Computed values

r²SCAN+D4 gives LaSI (No. 186) a calculated min. direct gap of 3.56 eV.

HSE06 gives SbTeI (No. 156) a calculated min. direct gap of 1.40 eV.

HSE06+D3 predicts that InSeI (No. 62) has a calculated min. direct gap of 1.68 eV, a density of 5.39 g/cm3 and an energy relative to competing phases of 5 meV/atom. Measurements on InSeI (tetragonal, I41/a) find a density of 4.69 g/cm³ (experimental density, not X-ray).

HSE06 gives Cs2SnF6 (P-3m1) a calculated min. direct gap of 8.12 eV.

HSE06 predicts that Hg2NI (P63/mmc) has a calculated min. direct gap of 1.82 eV.

r²SCAN predicts that SnSrF6 (No. 148) has a calculated min. direct gap of 6.71 eV.

r²SCAN gives FeO2H (No. 166) a calculated min. direct gap of 1.46 eV.

HSE06 predicts that AgTeS (No. 9) has a calculated min. direct gap of 1.79 eV.

r²SCAN gives AlLi2BS4 (No. 82) a calculated min. direct gap of 3.50 eV.

HSE06 predicts that DyTlP2Se6 (No. 4) (remark: 4f levels left out) has a calculated min. direct gap of 2.33 eV.

HSE06 predicts that La2NBr3 (No. 72) has a calculated min. direct gap of 4.20 eV.

HSE06 gives Tl4CsI5 (No. 123) a calculated min. direct gap of 2.78 eV.